Formula, Space group, Method, Result
Ca3Cu2Au9, Immm, r2SCAN, electric field gradient V_zz at Cu 2.78 ×10²¹ V/m²; η of the EFG at Cu 0.68; size of the Cu NMR quadrupolar coupling C_Q 14.8 MHz; highest ν_NQR(Cu) 7.94 MHz
Ir4Zr3Ge2Si2, Immm, r2SCAN, electric field gradient V_zz at Ge 8.75 ×10²¹ V/m²; η of the EFG at Ge 0.71; size of the Ge NMR quadrupolar coupling C_Q 41.5 MHz; highest ν_NQR(Ge) 6.62 MHz; electric field gradient V_zz at Si -1.47 ×10²¹ V/m²; η of the EFG at Si 0.88
BiCuSr, P63/mmc, r²SCAN+rVV10, electric field gradient V_zz at Sr -0.48 ×10²¹ V/m²; η of the EFG at Sr 0.00; size of the Sr NMR quadrupolar coupling C_Q 3.54 MHz; highest ν_NQR(Sr) 0.590 MHz; electric field gradient V_zz at Cu 6.91 ×10²¹ V/m²; η of the EFG at Cu 0.00
Pd4MnNb, C2/m, r2SCAN, electric field gradient V_zz at Nb 1.97 ×10²¹ V/m²; η of the EFG at Nb 0.92; size of the Nb NMR quadrupolar coupling C_Q 15.2 MHz; highest ν_NQR(Nb) 2.36 MHz; electric field gradient V_zz at Mn 2.26 ×10²¹ V/m²; η of the EFG at Mn 0.77
Ti5GaAl2, I4/mmm, r2SCAN, electric field gradient V_zz at Ga -0.52 ×10²¹ V/m²; η of the EFG at Ga 0.00; size of the Ga NMR quadrupolar coupling C_Q 2.17 MHz; highest ν_NQR(Ga) 1.09 MHz; electric field gradient V_zz at Al -2.42 ×10²¹ V/m²; η of the EFG at Al 0.00
Mg2Sr4Ba3, C2/m, r2SCAN, electric field gradient V_zz at Mg -0.50 ×10²¹ V/m²; η of the EFG at Mg 0.70; size of the Mg NMR quadrupolar coupling C_Q 2.40 MHz; highest ν_NQR(Mg) 0.666 MHz
ZnSrTlBr5, C2/c, r²SCAN+rVV10, electric field gradient V_zz at Zn -1.12 ×10²¹ V/m²; η of the EFG at Zn 0.62; size of the Zn NMR quadrupolar coupling C_Q 3.30 MHz; highest ν_NQR(Zn) 0.929 MHz
TcLaNa2N4, Pmn21, r2SCAN, electric field gradient V_zz at Na -1.06 ×10²¹ V/m²; η of the EFG at Na 0.77; size of the Na NMR quadrupolar coupling C_Q 2.66 MHz; highest ν_NQR(Na) 1.46 MHz; electric field gradient V_zz at La 5.41 ×10²¹ V/m²; η of the EFG at La 0.70
Sc3Rh2Ga9, Immm, r2SCAN, electric field gradient V_zz at Rh -2.32 ×10²¹ V/m²; η of the EFG at Rh 0.77
Au2Na6O, Fm-3m, r2SCAN, electric field gradient V_zz at Na -2.28 ×10²¹ V/m²; η of the EFG at Na 0.00; size of the Na NMR quadrupolar coupling C_Q 5.73 MHz; highest ν_NQR(Na) 2.87 MHz; electric field gradient V_zz at Au 0.00 ×10²¹ V/m²; electric field gradient V_zz at O 0.00 ×10²¹ V/m²
CuNi4Y, P-6m2, r2SCAN, electric field gradient V_zz at Y 6.00 ×10²¹ V/m²; η of the EFG at Y 0.00; electric field gradient V_zz at Cu -4.82 ×10²¹ V/m²; η of the EFG at Cu 0.00; size of the Cu NMR quadrupolar coupling C_Q 25.6 MHz; highest ν_NQR(Cu) 12.8 MHz
AlGaAuCa, Cmc21, r2SCAN, electric field gradient V_zz at Ca 2.27 ×10²¹ V/m²; η of the EFG at Ca 0.69; size of the Ca NMR quadrupolar coupling C_Q 2.24 MHz; highest ν_NQR(Ca) 0.455 MHz; electric field gradient V_zz at Ga -3.16 ×10²¹ V/m²; η of the EFG at Ga 0.44
Tl4PbCdO8, R3m, r2SCAN, electric field gradient V_zz at Pb -8.64 ×10²¹ V/m²; η of the EFG at Pb 0.00; electric field gradient V_zz at Cd -0.36 ×10²¹ V/m²; η of the EFG at Cd 0.00
AlRu5Si4, P4/mmm, r2SCAN, electric field gradient V_zz at Al 0.56 ×10²¹ V/m²; η of the EFG at Al 0.00; size of the Al NMR quadrupolar coupling C_Q 2.00 MHz; highest ν_NQR(Al) 0.600 MHz
Rh2FeMn3As3, Amm2, r2SCAN, electric field gradient V_zz at Fe 3.73 ×10²¹ V/m²; η of the EFG at Fe 0.96; electric field gradient V_zz at Rh 1.99 ×10²¹ V/m²; η of the EFG at Rh 0.79
RbMoO5PCl, P4/nmm, r²SCAN+U, electric field gradient V_zz at Rb -0.40 ×10²¹ V/m²; η of the EFG at Rb 0.00; size of the Rb NMR quadrupolar coupling C_Q 1.28 MHz; highest ν_NQR(Rb) 0.641 MHz; electric field gradient V_zz at Mo 9.02 ×10²¹ V/m²; η of the EFG at Mo 0.00